Computed values

monoclinic Mg5CdS6 [C2/m] by HSE06 -> unit cell volume (24 atoms) 432.7 Å³, volume per atom 18.03 Å³
monoclinic In4AlAsN2Sb2 [Cm] by r2SCAN -> unit cell volume 464.8 Å³, number of atoms in the cell 20
monoclinic C13H10N4Te5 [C2] by rVV10 -> unit cell volume 946.1 Å³, number of atoms in the cell 64
tetragonal NiCu2Al [I4/mmm] by LDA -> unit cell volume (Z = 2) 89.47 Å³
hexagonal Gd5Si3 [P6_3/mcm] by PBEsol -> unit cell volume (16 atoms) 391.7 Å³, volume per atom 24.48 Å³
La3MoN5 [I4/mcm] by r2SCAN -> unit cell volume (Z = 4) 564.8 Å³, volume per atom 15.69 Å³
NaMnTiI7 [R3] by PBE -> unit cell volume (hexagonal axes) 1681 Å³, number of atoms in the cell 30
Y3Al2C3N [R3m] by PBEsol -> unit cell volume (hexagonal axes) 372.9 Å³, number of atoms in the cell 27
tetragonal ZnB2S4 [I-4] by PBE -> unit cell volume 223.0 Å³, number of atoms in the cell 14
SiGe [P3m1] by SCAN -> unit cell volume (6 atoms) 127.8 Å³
orthorhombic GdYPt2Ga4 [Amm2] by r2SCAN -> unit cell volume 295.5 Å³, number of atoms in the cell 16
tetragonal YCo2B2 [I4/mmm] by r2SCAN+rVV10 -> unit cell volume 116.4 Å³, number of formula units Z 2
TaO2 [Fm-3m] by SevenNet-0 (machine-learned potential) -> unit cell volume 126.3 Å³, number of formula units Z 4
rhombohedral ordered GaSe0.5S0.5 [R3m] by PET-MAD-S 1.6+D3(BJ) (machine-learned potential) -> unit cell volume (hexagonal axes) 274.0 Å³, number of atoms in the cell 12
orthorhombic ordered InTe0.5S0.5 [Amm2] by LDA -> unit cell volume 852.6 Å³, number of atoms in the cell 32, volume per atom 26.64 Å³
monoclinic In2P3N7 [C2/c] by r2SCAN -> unit cell volume 536.2 Å³, number of atoms in the cell 48
orthorhombic MnSnSb2O8 [Cmmm] by r2SCAN -> unit cell volume (24 atoms) 285.1 Å³, volume per atom 11.88 Å³
ε-HfH2 by r2SCAN -> unit cell volume (Z = 2) 51.72 Å³
tetragonal Ti2CuAl [P4/mmm] by PBEsol -> unit cell volume (Z = 1) 58.48 Å³
rhombohedral KCu4As2 [R-3m] by PBE -> unit cell volume (hexagonal axes, Z = 3) 387.9 Å³, volume per atom 18.47 Å³
trigonal ordered Ga0.625Al0.375Te [P3m1] by PET-MAD-S 1.6+D3(BJ) (machine-learned potential) -> unit cell volume (16 atoms) 488.3 Å³
CuSc3O6 [P-31m] by r2SCAN -> unit cell volume 121.4 Å³, number of atoms in the cell 10, volume per atom 12.14 Å³
B2 MgAu by PET-OMAD-S (machine-learned potential) -> unit cell volume (Z = 1) 34.46 Å³
tetragonal HfNi12Zn3 [P4/mmm] by r2SCAN -> unit cell volume 182.7 Å³, number of formula units Z 1